RPBE predicts that a (201)-oriented surface of Zr2Co2In (P4/mbm) has an adsorption energy of atomic nitrogen at the GGA-RPBE level of -1.38 eV. RPBE gives a (100)-oriented surface of NaCl-type hafnium monocarbide an adsorption energy of atomic nitrogen at the GGA-RPBE level of 0.19 eV. RPBE gives a (001)-oriented surface of MoSi2-type OsAl2 an adsorption energy of atomic nitrogen at the GGA-RPBE level of -0.92 eV, an adsorption energy of atomic oxygen at the GGA-RPBE level of -1.54 eV and a RPBE adsorption energy difference E_ads(N) − E_ads(O) of 0.61 eV. RPBE gives Nb3W5 (R3m) (slab: large) (remark: −1.92 eV on another face) an adsorption energy of atomic nitrogen at the GGA-RPBE level of -1.66 eV. RPBE predicts that a (101)-oriented surface of Mn7C3 (Pnma) (remark: relaxed again to a volume 10% smaller than its try's) has an adsorption energy of atomic nitrogen at the GGA-RPBE level of -1.16 eV.